Calculated properties

RbAuF6 in R-3m, rhombohedral was studied in optB88-vdW, where its volume of the unit cell (hexagonal axes, 24 atoms) equals 393.7 Å³.
AlSc3Ru2 in P4/mmm, tetragonal was studied in WC, where its volume of the unit cell (Z = 1) equals 102.4 Å³.
TiTaGe2Si2 in F222, orthorhombic was studied in DFT (PBEsol), where its volume of the unit cell (24 atoms) equals 356.5 Å³.
CsErSe2 in R-3m, rhombohedral was studied in MACE-MPA-0 (machine-learned potential), where its volume of the unit cell (hexagonal axes) equals 392.3 Å³ and its number of formula units Z equals 3.
Within PET-MAD-S 1.6 (machine-learned potential), TiNb2Si2 in P4/mbm, tetragonal is found to have a volume of the unit cell of 156.0 Å³, a number of formula units Z of 2 and a volume per atom of 15.60 Å³.
Ti2TaWC4 in I-4m2, tetragonal was studied in r2SCAN meta-GGA, where its volume of the unit cell equals 166.1 Å³, its number of atoms in the cell equals 16 and its volume per atom equals 10.38 Å³.
Mo2PtCo in P3m1, trigonal was studied in MACE-MPA-0 (machine-learned potential), where its volume of the unit cell equals 57.75 Å³ and its number of formula units Z equals 1.
Within r²SCAN+U, CrZrSbO6 in P4_2nm, tetragonal is found to have a volume of the unit cell of 207.5 Å³ and a number of formula units Z of 2.